crystal; space group; system; theory; remark; result
Cd8Mg2SeSTe8; P1; at a pressure of 1.5 GPa; PET-OMat-S (machine-learned potential); -; volume per atom 32.8 Å^3/atom
Ag2Sn; -; (100) film, approximately 7 Å thick; DFT (PBEsol); -; "unit-cell edge length a 3.640 Å; unit cell dimension b 8.688 Å; ⟨dNN⟩ 2.820 Å; height difference Δz between the highest and lowest atoms 5.390 Å"
Mo2N3; Cm; -; r2SCAN meta-GGA; -; g(EF) 0.035 per eV per atom
CaIr3P2; C2/m; -; r2SCAN meta-GGA; -; "L* value 74; colour parameter a* 0.00; CIELAB b* (+ yellow, − blue) 0.00; metric chroma C*ab 0.00"
Cs2Na2USe4; C2/m; -; r2SCAN+rVV10; -; "⟨V_Bader⟩(Cs) 39.7 Å^3; ⟨V_Bader⟩(Na) 9.4 Å^3; ⟨V_Bader⟩(U) 21.9 Å^3; ⟨V_Bader⟩(Se) 41.3 Å^3"
Fe2PdO; Ima2; -; r2SCAN meta-GGA; -; "cohesive energy (E_coh) 4.53 eV per atom; mass density 7.54 g/cm3"
CrO(PO4); Cc; -; r2SCAN+U; -; electron band mass 20.00 m_e
ScInS3; Cmc21; -; r2SCAN+rVV10; without LO-TO splitting; highest Γ-point phonon frequency 372 cm-1
CsKMoF6; P-31c; -; HSE06 hybrid DFT; -; theoretical band gap 2.30 eV
SrPdGe; P21/c; -; r2SCAN meta-GGA; -; "interband imaginary permittivity ε″ at 0.5 eV 25; interband imaginary permittivity ε″ at 0.75 eV 34; interband imaginary permittivity ε″ at 1 eV 29; interband imaginary permittivity ε″ at 1.25 eV 28; interband imaginary permittivity ε″ at 1.5 eV 21; interband imaginary permittivity ε″ at 2 eV 15"
Co3Ni4; C2/m; -; PBEsol+DMFT; -; "largest screened d-shell local moment in the paramagnetic phase 1.182 μB; highest instantaneous on-site magnetic moment of the d electrons 1.723 μB; quasiparticle mass enhancement factor m*/mb 2.758"
VRh2Ir; Ama2; -; r2SCAN meta-GGA; -; bulk modulus 302 GPa
In2SbSe; P4/mmm; -; r2SCAN+rVV10; -; bulk modulus 62 GPa
AgIrS2; P63/mmc; -; r2SCAN meta-GGA; -; electron band mass 0.35 m_e
Ba2La2CoTe2O12; R-3; -; r2SCAN+U; -; "n(Co 3d) per atom summed over filled states 7.2; centre of gravity of the occupied Co 3d states with respect to the top of the valence band -2.46 eV; n(Te 5s) per atom summed over filled states 0.7; centre of gravity of the occupied Te 5s states with respect to the top of the valence band -9.27 eV; n(Te 5p) per atom summed over filled states 1.2; centre of gravity of the occupied Te 5p states with respect to the top of the valence band -5.38 eV"
amorphous GeO2; -; interstitial F, mean over sites; r2SCAN meta-GGA; "the same calculation in HSE06 failed its lab check; a learned potential made the glass"; acceptor level (-/0) above Ev 0.93 eV
C18H28CoN6O12; P-1; -; r2SCAN+rVV10 shifted to the HSE06 gap; -; "n(589 nm) at 30° from the a axis 1.49; refractive index at 35° from [001] at a wavelength of 589 nm 1.67; index of refraction at 589 nm along a principal axis tilted 23° from b 1.79"
BaAgO2; P4/mmm; -; r2SCAN meta-GGA; -; "unscreened Drude ħω_p 4.26 eV; lowest principal unscreened plasma frequency 0.40 eV; first (lowest) plasmon energy 2.36 eV; interband threshold energy Eib 1.45 eV; extent of the optically clear region above the plasmon energy 0.00 eV; absorptance averaged over the solar spectrum in the opaque limit 55 %"
InGeS3; P-31m; electrons; r2SCAN with spin–orbit coupling; -; "thermopower at 600 K for a doping level of 1e+18 cm⁻³ -386 μV K⁻¹; thermopower at 600 K for a doping level of 1e+19 cm⁻³ -198 μV K⁻¹; thermopower at 600 K for a doping level of 1e+20 cm⁻³ -66 μV K⁻¹"
ordered Mg0.75Hg0.25Se; Pmn21; -; r2SCAN meta-GGA; signs depend on the cell's orientation; "nonlinear optical coefficient d33 16.1 pm/V; nonlinear optical coefficient d31 -7.98 pm/V; nonlinear optical coefficient d32 -7.39 pm/V"
Cr on CdZnTe2(110); -; -; r2SCAN meta-GGA; -; interfacial energy 2.01 J m-2
Zr2Ni12P7; P-6; neutral v_Zr defect, 1d position, fractional coordinates 1/3, 2/3, 0.5, zirconium-rich environment; r2SCAN meta-GGA; -; "formation energy before relaxation 3.18 eV; change in total magnetic moment 0.0 μB"
NaSF5; Pnma; -; r2SCAN shifted to the HSE06 gap; -; "absorption threshold for vertical transitions at α = 1 μm⁻¹ 7.06 eV; theoretical excess of the optical onset over the energy gap 0.01 eV; absorption threshold for vertical transitions at α = 10 μm⁻¹ 7.12 eV; direct-transition absorption coefficient α(589 nm) 0.00 per μm; theoretical maximum power conversion efficiency of a 0.5 μm thick solar cell from direct absorption 0.0 %"
InAsS4; I-4; T = 600 K; r2SCAN+rVV10; -; "phonon frequency below which 50% of the heat is carried 36 cm-1; phonon frequency below which 90% of the heat is carried 61 cm-1"
Co2Sb2O5; I41/a; -; r2SCAN+U+rVV10; -; volume per atom 13.7 Å^3/atom
Ta7TiAu4; I4mm; -; PET-OMat-S (machine-learned potential); -; formation energy from the elements -0.10 eV per atom
Tl2Ho2USe6; C2/m; -; r2SCAN+rVV10; -; "shortest Ho–Se distance 2.84 Å; shortest U–Se distance 2.84 Å; shortest Tl–Se distance 3.28 Å"
Ca4DyO(BO3)3; Cm; -; r2SCAN meta-GGA; signs depend on the cell's orientation; "piezoelectric constant d31 2.5 pC/N; piezoelectric constant d32 3.3 pC/N; piezoelectric constant d33 -3.6 pC/N; piezoelectric constant d35 -2.2 pC/N"
orthorhombic scandium(III) molybdate; -; Sc_i defect, in the growth limit that most favours this defect; r2SCAN with HSE06 band edges; further charges may be stable; "charge-state +3 formation energy (EF at the VB maximum) -7.62 eV; charge-state +2 formation energy (EF at the VB maximum) -4.25 eV; charge-state +1 formation energy (EF at the VB maximum) 0.11 eV; charge-state 0 formation energy (EF at the VB maximum) 4.70 eV"
interface of AlAs1−xSbx (x = 0.375) with InxAl1−xAs (x = 0.8125), pseudomorphic on GaP0.25Sb0.75(001); -; -; HSE06 with spin–orbit coupling; -; "electron barrier from AlAs0.625Sb0.375 into In0.8125Al0.1875As -0.733 eV; hole barrier from AlAs0.625Sb0.375 into In0.8125Al0.1875As 0.016 eV; theoretical band gap of AlAs0.625Sb0.375 1.454 eV; theoretical band gap of In0.8125Al0.1875As 0.737 eV"
BaNi2S4; P21/m; -; r2SCAN with spin–orbit coupling; The undoped crystal's own electrons and holes change the coefficient by 10 μV/K or more up to 10¹⁸ per cm³ at 600 K and up to 10²⁰ at 900 K, and the second set's often at heavier doping and lower temperature too. Those values, of which some even have their sign reversed, hang on the gap, and on giving electrons and holes the same relaxation time. r2SCAN usually makes a gap too narrow. HSE06 gives these bands a gap of 1.95 eV; "intrinsic σ/τ along the most conductive axis at 600 K 0.0094 ×10¹⁸ per Ω m s; intrinsic σ/τ along the most conductive axis at 900 K 0.19 ×10¹⁸ per Ω m s; second-largest eigenvalue of the σ/τ tensor at zero doping and 600 K 0.0043 ×10¹⁸ per Ω m s; second-largest eigenvalue of the σ/τ tensor at zero doping and 900 K 0.084 ×10¹⁸ per Ω m s; σ/τ (no doping, third principal direction, T = 600 K) 0.0037 ×10¹⁸ per Ω m s; σ/τ (no doping, third principal direction, T = 900 K) 0.077 ×10¹⁸ per Ω m s"
Tl6IBr3F2; C2/m; -; r2SCAN+rVV10; -; "mean Bader charge on thallium atoms 0.68 e; mean Bader charge on iodine atoms -0.54 e; mean Bader charge on bromine atoms -0.64 e; mean Bader charge on fluorine atoms -0.81 e"